First-principles data

At the r2SCAN+rVV10 level, CH<sub>4</sub>LiN<sub>3</sub> (No. 14) shows an elastic constant (C11) of 46.1 GPa, an elastic constant (C12) of 23.9 GPa, an elastic constant (C13) of 19.7 GPa, an elastic constant (C22) of 45.4 GPa, an elastic constant (C23) of 26.4 GPa and an elastic constant (C33) of 74.9 GPa.
According to r2SCAN+rVV10, RhPS<sub>4</sub> (No. 2) has an elastic constant (C44) of 10.4 GPa, an elastic constant (C55) of 10.0 GPa, an elastic constant (C66) of 6.7 GPa, an elastic constant (C14) of 3.0 GPa, an elastic constant (C15) of 4.8 GPa and an elastic constant (C16) of 4.0 GPa.
At the r²SCAN level, Mg<sub>3</sub>Mo<sub>2</sub>O<sub>8</sub>(SeO<sub>3</sub>) (No. 2) shows an elastic constant (C11) of 194 GPa, an elastic constant (C12) of 52.4 GPa, an elastic constant (C13) of 71.9 GPa, an elastic constant (C22) of 188 GPa, an elastic constant (C23) of 70.0 GPa and an elastic constant (C33) of 185 GPa.
According to r²SCAN, Sr<sub>3</sub>Mg<sub>7</sub>Pt<sub>4</sub> (No. 12) has an elastic constant (C44) of 33.5 GPa, an elastic constant (C55) of 20.0 GPa, an elastic constant (C66) of 33.2 GPa, an elastic constant (C15) of -3.3 GPa, an elastic constant (C25) of 1.5 GPa and an elastic constant (C35) of 2.0 GPa.
According to r2SCAN+rVV10, C<sub>14</sub>H<sub>15</sub>ClO<sub>2</sub> (No. 4) has an elastic constant (C46) of 1.1 GPa.
According to r²SCAN, Ti<sub>3</sub>Ru<sub>2</sub>Pd (No. 123) has an elastic constant (C11) of 338 GPa, an elastic constant (C12) of 117 GPa, an elastic constant (C13) of 179 GPa, an elastic constant (C33) of 218 GPa, an elastic constant (C44) of 77.5 GPa and an elastic constant (C66) of 70.3 GPa.
According to r²SCAN, B$_4$Ir$_4$Pr (P4$_2$/n) has an elastic constant (C16) of 25.3 GPa.
According to r²SCAN, Sc<sub>2</sub>Rh<sub>6</sub>P (No. 225) has an elastic constant (C11) of 308 GPa, an elastic constant (C12) of 149 GPa and an elastic constant (C44) of 55.9 GPa.
According to r²SCAN, SrPd<sub>3</sub>In<sub>2</sub> (No. 191) has an elastic constant (C11) of 136 GPa, an elastic constant (C12) of 51.3 GPa, an elastic constant (C13) of 70.5 GPa, an elastic constant (C33) of 206 GPa and an elastic constant (C44) of 44.7 GPa.
At the r²SCAN level, Fe<sub>2</sub>Pd<sub>3</sub>Cu (No. 123) shows an elastic constant (C11) of 254 GPa, an elastic constant (C12) of 109 GPa, an elastic constant (C13) of 156 GPa, an elastic constant (C33) of 225 GPa, an elastic constant (C44) of 88.9 GPa and an elastic constant (C66) of 40.7 GPa.
At the r²SCAN level, Y<sub>2</sub>RhIrGa (No. 44) shows an elastic constant (C11) of 197 GPa, an elastic constant (C12) of 100 GPa, an elastic constant (C13) of 103 GPa, an elastic constant (C22) of 180 GPa, an elastic constant (C23) of 57.6 GPa and an elastic constant (C33) of 218 GPa.
At the r2SCAN+rVV10 level, AgP<sub>3</sub>Se<sub>6</sub> (No. 5) shows an elastic constant (C11) of 82.8 GPa, an elastic constant (C12) of 27.1 GPa, an elastic constant (C13) of 7.8 GPa, an elastic constant (C22) of 42.0 GPa, an elastic constant (C23) of 9.2 GPa and an elastic constant (C33) of 33.3 GPa.
At the r²SCAN level, MnPd<sub>9</sub>Bi<sub>2</sub> (No. 123) shows an elastic constant (C11) of 203 GPa, an elastic constant (C12) of 123 GPa, an elastic constant (C13) of 123 GPa, an elastic constant (C33) of 192 GPa, an elastic constant (C44) of 60.8 GPa and an elastic constant (C66) of 60.2 GPa.
At the r²SCAN level, Ti4FeRu (Amm2) shows an elastic constant (C44) of 80.6 GPa, an elastic constant (C55) of 92.7 GPa and an elastic constant (C66) of 60.2 GPa.
At the r2SCAN+rVV10 level, BaSr<sub>2</sub>Ir (No. 63) shows an elastic constant (C44) of 8.0 GPa, an elastic constant (C55) of 14.6 GPa and an elastic constant (C66) of 10.8 GPa.
According to r²SCAN, MgFeRu<sub>4</sub>Ga<sub>2</sub> (No. 123) has an elastic constant (C11) of 367 GPa, an elastic constant (C12) of 93.9 GPa, an elastic constant (C13) of 155 GPa, an elastic constant (C33) of 284 GPa, an elastic constant (C44) of 139 GPa and an elastic constant (C66) of 63.1 GPa.